Computed values

DFT-r2SCAN predicts that Na2Zn2TeO6 (space group C2/m) has a band gap pressure coefficient of 50.0 meV/GPa, a computed ∂E$_{g}$/∂(ln V) of -4.08 eV, a computed derivative of the smallest direct gap with respect to ln V of -4.05 eV and a B of 81.5 GPa.

r2SCAN+rVV10 predicts that monoclinic C$_{5}$H$_{5}$BrCuN$_{3}$O$_{2}$ (space group P2$_{1}$/c, #14) has a band gap pressure coefficient of -11.7 meV/GPa, a computed ∂E$_{g}$/∂(ln V) of 0.20 eV, a computed derivative of the smallest direct gap with respect to ln V of 0.85 eV and a B of 16.8 GPa.

r2SCAN+rVV10 predicts that monoclinic Ca(NH$_{2}$SO$_{3}$)$_{2}$·4H$_{2}$O (space group C2/c, #15) has a band gap pressure coefficient of 136 meV/GPa, a computed ∂E$_{g}$/∂(ln V) of -4.11 eV, a computed derivative of the smallest direct gap with respect to ln V of -4.02 eV and a B of 30.3 GPa.

DFT-r2SCAN gives orthorhombic cesium tetrafluoridobromate(III) (space group Immm, #71) a band gap pressure coefficient of -61.2 meV/GPa, a computed ∂E$_{g}$/∂(ln V) of 1.09 eV and a B of 17.8 GPa.

DFT-r2SCAN predicts that rhombohedral Bi1 F6 Sc1 (space group R-3, #148) has a band gap pressure coefficient of -364 meV/GPa, a computed ∂E$_{g}$/∂(ln V) of 1.40 eV, a computed derivative of the smallest direct gap with respect to ln V of 1.13 eV and a B of 3.9 GPa.

DFT-r2SCAN predicts that rhombohedral Au1 Ir1 Se2 (space group R-3m, #166) has a band gap pressure coefficient of 4.2 meV/GPa, a computed ∂E$_{g}$/∂(ln V) of -0.42 eV, a computed derivative of the smallest direct gap with respect to ln V of 0.12 eV and a B of 99.6 GPa.

r2SCAN+rVV10 predicts that rhombohedral Cs1 Pt2 Se3 (space group R-3m, #166) has a band gap pressure coefficient of -43.4 meV/GPa, a computed ∂E$_{g}$/∂(ln V) of 1.26 eV, a computed derivative of the smallest direct gap with respect to ln V of 1.26 eV and a B of 29.0 GPa.

DFT-r2SCAN gives rhombohedral Cu1 F1 O2 Sr2 (space group R-3m, #166) a band gap pressure coefficient of 70.3 meV/GPa, a computed ∂E$_{g}$/∂(ln V) of -4.03 eV, a computed derivative of the smallest direct gap with respect to ln V of -4.53 eV and a B of 57.3 GPa.

r2SCAN+rVV10 predicts that C₅H₉EuN₂O₈ (space group C222₁) has a band gap pressure coefficient of 38.1 meV/GPa, a computed ∂E$_{g}$/∂(ln V) of -1.34 eV, a computed derivative of the smallest direct gap with respect to ln V of -1.34 eV, a logarithmic volume derivative of the magnetic moment of 0.12 and a B of 35.2 GPa.

DFT-r2SCAN predicts that monoclinic Na$_{2}$Al$_{2}$Si$_{3}$O$_{10}$·3H$_{2}$O (space group Cc, #9) has a band gap pressure coefficient of 94.2 meV/GPa, a computed ∂E$_{g}$/∂(ln V) of -4.51 eV, a computed derivative of the smallest direct gap with respect to ln V of -4.38 eV and a B of 47.9 GPa.

r2SCAN+rVV10 gives TlAlSe2 (space group I4/mcm) a band gap pressure coefficient of -56.6 meV/GPa, a computed ∂E$_{g}$/∂(ln V) of 1.94 eV, a computed derivative of the smallest direct gap with respect to ln V of 2.41 eV and a B of 34.4 GPa.

DFT-r2SCAN gives orthorhombic Cu1 Hf1 Se3 Tl1 (space group Cmcm, #63) a band gap pressure coefficient of 1.5 meV/GPa, a computed ∂E$_{g}$/∂(ln V) of -0.06 eV, a computed derivative of the smallest direct gap with respect to ln V of -0.02 eV and a B of 39.0 GPa.

r2SCAN+rVV10 gives monoclinic Cu3 Ga3 Se2 Te4 (space group C2, #5) a band gap pressure coefficient of 65.1 meV/GPa, a computed ∂E$_{g}$/∂(ln V) of -4.03 eV, a computed derivative of the smallest direct gap with respect to ln V of -4.03 eV and a B of 61.9 GPa.

r2SCAN+U predicts that AgCoRhF6 (space group P312) has a band gap pressure coefficient of -68.0 meV/GPa, a computed ∂E$_{g}$/∂(ln V) of 3.41 eV, a computed derivative of the smallest direct gap with respect to ln V of 3.79 eV, a logarithmic volume derivative of the magnetic moment of 0.00 and a B of 50.1 GPa.

r2SCAN+rVV10 gives triclinic C$_{24}$H$_{30}$Ho$_{2}$O$_{18}$P$_{6}$ (space group P-1, #2) (remark: 4f levels left out) a band gap pressure coefficient of -75.2 meV/GPa, a computed ∂E$_{g}$/∂(ln V) of 1.33 eV, a computed derivative of the smallest direct gap with respect to ln V of 1.30 eV and a B of 17.7 GPa.

r2SCAN+rVV10 gives cubic potassium astatide (space group Fm-3m, #225) a band gap pressure coefficient of 133 meV/GPa, a computed ∂E$_{g}$/∂(ln V) of -1.69 eV, a computed derivative of the smallest direct gap with respect to ln V of -1.69 eV and a B of 12.7 GPa.

DFT-r2SCAN predicts that hexagonal Li1 Mo2 O8 Tl3 (space group P6$_{3}$mc, #186) has a band gap pressure coefficient of -107 meV/GPa, a computed ∂E$_{g}$/∂(ln V) of 3.74 eV, a computed derivative of the smallest direct gap with respect to ln V of 4.15 eV and a B of 34.9 GPa.

DFT-r2SCAN gives BaLaF5 (space group C2/c) a band gap pressure coefficient of 33.8 meV/GPa, a computed ∂E$_{g}$/∂(ln V) of -2.16 eV and a B of 64.0 GPa.

r2SCAN+rVV10 predicts that orthorhombic Ga1 Rb3 Sb2 (space group Ibam, #72) has a band gap pressure coefficient of 176 meV/GPa, a computed ∂E$_{g}$/∂(ln V) of -2.50 eV, a computed derivative of the smallest direct gap with respect to ln V of -2.54 eV and a B of 14.2 GPa.

DFT-r2SCAN predicts that monoclinic vanadyl arsenate (space group Cc, #9) has a band gap pressure coefficient of 1.4 meV/GPa, a computed ∂E$_{g}$/∂(ln V) of -0.06 eV, a computed derivative of the smallest direct gap with respect to ln V of -1.07 eV and a B of 40.9 GPa.

DFT-r2SCAN gives hexagonal O9 Si3 Sr1 Zr1 (space group P-6c2, #188) a band gap pressure coefficient of 32.0 meV/GPa, a computed ∂E$_{g}$/∂(ln V) of -3.55 eV, a computed derivative of the smallest direct gap with respect to ln V of -3.26 eV and a B of 111 GPa.

DFT-r2SCAN gives tetragonal F1 S2 Sc1 Sr1 (space group P4/mmm, #123) a band gap pressure coefficient of -13.7 meV/GPa, a computed ∂E$_{g}$/∂(ln V) of 1.07 eV, a computed derivative of the smallest direct gap with respect to ln V of 0.04 eV and a B of 78.3 GPa.

DFT-r2SCAN predicts that Li2PbMg3O6 (space group C2/m) has a band gap pressure coefficient of 41.9 meV/GPa, a computed ∂E$_{g}$/∂(ln V) of -5.41 eV, a computed derivative of the smallest direct gap with respect to ln V of -5.86 eV and a B of 129 GPa.

r2SCAN+U predicts that rhombohedral Mo1 O6 Sc3 (space group R-3, #148) has a band gap pressure coefficient of -4.3 meV/GPa, a computed ∂E$_{g}$/∂(ln V) of 0.80 eV, a computed derivative of the smallest direct gap with respect to ln V of 0.70 eV, a logarithmic volume derivative of the magnetic moment of 0.13 and a B of 185 GPa.

DFT-r2SCAN gives hexagonal tungstia (space group P6/mmm, #191) a band gap pressure coefficient of 7.4 meV/GPa, a computed ∂E$_{g}$/∂(ln V) of -1.43 eV, a computed derivative of the smallest direct gap with respect to ln V of -2.38 eV and a B of 193 GPa. As measured, WO3 (P21/c) has a bulk modulus of 27 GPa.

r2SCAN+rVV10 predicts that monoclinic Cs1 P2 S7 Sc1 (space group C2, #5) has a band gap pressure coefficient of -8.6 meV/GPa, a computed ∂E$_{g}$/∂(ln V) of 0.15 eV, a computed derivative of the smallest direct gap with respect to ln V of 0.15 eV and a B of 17.5 GPa.

DFT-r2SCAN gives orthorhombic Li$_{2}$CrO$_{4}$·2H$_{2}$O (space group P2$_{1}$2$_{1}$2$_{1}$, #19) a band gap pressure coefficient of 8.4 meV/GPa, a computed ∂E$_{g}$/∂(ln V) of -0.32 eV, a computed derivative of the smallest direct gap with respect to ln V of -0.32 eV and a B of 37.7 GPa.

DFT-r2SCAN predicts that YNbPd2Sn2 (space group Pmn21) has a band gap pressure coefficient of 6.0 meV/GPa, a computed ∂E$_{g}$/∂(ln V) of -0.70 eV, a computed derivative of the smallest direct gap with respect to ln V of -0.56 eV and a B of 115 GPa.

r2SCAN+U gives triclinic Co1 O24 P6 Sn2 Ti3 (space group P1, #1) a band gap pressure coefficient of 41.2 meV/GPa, a computed ∂E$_{g}$/∂(ln V) of -2.04 eV, a computed derivative of the smallest direct gap with respect to ln V of -2.13 eV, a logarithmic volume derivative of the magnetic moment of 0.00 and a B of 49.4 GPa.

r2SCAN+U+rVV10 gives ungemachite (K$_{3}$Na$_{8}$Fe(NO$_{3}$)$_{2}$(SO$_{4}$)$_{6}$·6H$_{2}$O) a band gap pressure coefficient of 39.9 meV/GPa, a computed ∂E$_{g}$/∂(ln V) of -1.37 eV, a computed derivative of the smallest direct gap with respect to ln V of -1.37 eV, a logarithmic volume derivative of the magnetic moment of 0.00 and a B of 34.4 GPa.

DFT-r2SCAN predicts that cubic Cd1 Se8 Zn7 (space group F-43m, #216) has a band gap pressure coefficient of 60.4 meV/GPa, a computed ∂E$_{g}$/∂(ln V) of -3.80 eV and a B of 62.9 GPa.

DFT-r2SCAN gives orthorhombic Bi2 Eu1 S4 (space group Pnma, #62) a band gap pressure coefficient of -5.2 meV/GPa, a computed ∂E$_{g}$/∂(ln V) of 0.30 eV, a computed derivative of the smallest direct gap with respect to ln V of 0.09 eV, a logarithmic volume derivative of the magnetic moment of 0.02 and a B of 58.1 GPa.